Tl$_{2}$PbOsO$_{6}$ (R-3, #148) by r2SCAN shifted to the HSE06 gap -> refractive index at 589 nm (across c) 2.52, refractive index at 589 nm (along c) 2.56
Pb$_{2}$CdSnCl$_{8}$ (P2/m, #10) by r2SCAN shifted to the HSE06 gap + spin-orbit coupling -> refractive index at 589 nm (at 30° from c) 2.14, refractive index at 589 nm (at 30° from a) 2.16, refractive index at 589 nm (along b) 2.16
ReCeCsN4 (P21/m, No. 11) by r2SCAN shifted to the HSE06 gap -> refractive index at 589 nm (perpendicular to the ab plane) 2.32, refractive index at 589 nm (along b) 2.74, refractive index at 589 nm (along a) 3.09
Ba$_{3}$Sc$_{2}$Ge$_{4}$O$_{14}$ (C2, #5) by r2SCAN shifted to the HSE06 gap -> refractive index at 589 nm (at 17° from a) 1.82, refractive index at 589 nm (along b) 1.82, refractive index at 589 nm (at 16° from c) 1.87
Ca2YbSbO6 (Pc) by r2SCAN shifted to the HSE06 gap -> refractive index at 589 nm (at 15° from c) 1.77, refractive index at 589 nm (along b) 1.80, refractive index at 589 nm (at 19° from a) 1.80
Zn$_{2}$VO$_{3}$(PO$_{4}$) (Cm, #8) by r2SCAN shifted to the HSE06 gap -> refractive index at 589 nm (at 3° from a) 1.98, refractive index at 589 nm (along b) 2.05, refractive index at 589 nm (nearly perpendicular to the ab plane) 2.07
KTbO2 (R-3m) by r2SCAN shifted to the HSE06 gap -> refractive index at 589 nm (across c) 1.87, refractive index at 589 nm (along c) 1.79
C6H6ONBr (P21) by r2SCAN+rVV10 shifted to the HSE06 gap -> refractive index at 589 nm (at 21° from a) 1.61, refractive index at 589 nm (along b) 1.83, refractive index at 589 nm (at 21° from c) 2.04